Calculated properties

Within r2SCAN+U, Cs₂CuVO₅ (space group No. 11) is found to have a volume of the unit cell of 364.0 Å³ and a number of atoms in the cell of 18.
Within rVV10, Nb₄SeTe₇ (space group No. 6) is found to have a volume of the unit cell of 332.0 Å³ and a number of formula units Z of 1.
Within PBEsol, Al₅N₃PAs (space group No. 44) is found to have a volume of the unit cell (20 atoms) of 281.6 Å³.
BaPdP2 (space group Cmcm) was studied in r²SCAN, where its volume of the unit cell equals 340.2 Å³ and its number of formula units Z equals 4.